DFT results

We ran r²SCAN on Sc3ZnB4 (Pmmm) and found that its enthalpy of formation is -0.71 eV/atom.